First-principles data

When the manganese scandium indium sulfide MnScInS3 (Pnma) is calculated with r2SCAN meta-GGA, the largest spin moment within a sphere is 4.10 μB and the best other order less best altermagnet is -57 meV per magnetic atom.
When Sc2InSn intermetallic (P4/mmm) is calculated with r2SCAN meta-GGA, the largest spin moment within a sphere is 0.49 μB.
We ran r2SCAN meta-GGA on the strontium silver ruthenium fluoride SrAg2RuF8 (P2/m) and found that its largest spin moment within a sphere is 1.12 μB.
We ran r2SCAN meta-GGA on the barium indium germanide Ba8InGe2 (C2/m) and found that its largest spin moment within a sphere is 0.23 μB.
We ran r2SCAN meta-GGA on LaPuCd2As2O2 (P4mm) and found that its largest spin moment within a sphere is 4.37 μB.
When WCrMn2Fe2Al2 (P-4m2) is calculated with r2SCAN meta-GGA, the largest spin moment within a sphere is 3.26 μB.
We ran r2SCAN meta-GGA on NbCoPt2 intermetallic (Pmmn) and found that its largest spin moment within a sphere is 1.79 μB.
We ran r2SCAN meta-GGA on Sc8MgZr2 intermetallic (C2/m) and found that its largest spin moment within a sphere is 0.54 μB.
When Y2MnNi3Ga4 intermetallic (P-4m2) is calculated with r2SCAN meta-GGA, the largest spin moment within a sphere is 3.66 μB.
We ran r2SCAN meta-GGA on U2Ta3Ge4 (Pnma) and found that its largest spin moment within a sphere is 2.18 μB, its mean spin splitting in the top 1 eV of filled states is 0.014 eV, its mean spin splitting in the bottom 1 eV of empty states is 0.024 eV and its best other order less best altermagnet is 5.6 meV per magnetic atom.
We ran r2SCAN+U+rVV10 on the lithium thallium manganese chloride LiTlMn2Cl6 (C2/c) and found that its largest spin moment within a sphere is 4.32 μB, its mean spin splitting in the top 1 eV of filled states is 0.036 eV, its mean spin splitting in the bottom 1 eV of empty states is 0.022 eV and its best other order less best altermagnet is -0.1 meV per magnetic atom.
We ran r2SCAN+U on Sr2Cu(HSeO3)2(SeO3)2 (P-1) and found that its largest spin moment within a sphere is 0.70 μB.